1. Fm-3m LaBi(100) on P4/nmm PbClF(001): r²SCAN+rVV10 (remark: this method failed a lab check: work of separation) work of separation W_sep 0.405 J/m2
2. Pd4Pt3Rh in Pmm2: DFT (r2SCAN) magnetic ordering (Curie) temperature 447 K, magnetic ordering temperature in the mean-field approximation 748 K, θCW 634 K, magnon energy bandwidth 956 meV